DFT results

| Compound | Symmetry | Functional | Unit cell volume (16 atoms) [Å³] |
|---|---|---|---|
| orthorhombic AgInTeSe | I2<sub>1</sub>2<sub>1</sub>2<sub>1</sub>, no. 24 | WC | 491.4 |